First-principles data

## CoNi₃Pd₂ (P2/m)
r²SCAN results
cell volume V: 73.50 Å³
number of atoms in the cell: 6
volume per atom: 12.25 Å³